Calculated properties

At the r²SCAN+U level, a neutral vacancy on the vanadium sublattice in CrMoO7V (P-1, No. 2) (V-rich regime) shows a formation enthalpy of 10.55 eV.